First-principles data

Crystal, Space group, System, Functional, Sommerfeld coefficient γ [mJ/(mol K²)]
PtPdSb4, P4/mmm, -, PBEsol+DMFT, 4.668
ScTi2PtN, I4/mcm, -, PBEsol+DMFT, 5.170
YRuPO, P4/nmm, -0.5% biaxial strain in the (001) plane, PBEsol+DMFT, 3.680
MoPd3, P63/mmc, -, PBEsol+DMFT, 11.452